Calculated properties

alpha-quartz SiO2 [P3221], vacancy of Si next to interstitial Li; r2SCAN (remark: the atom fills the vacancy; v_Si–Li_i(-3) may not be converged); trap level Et − Ev (2-/3-) 4.04 eV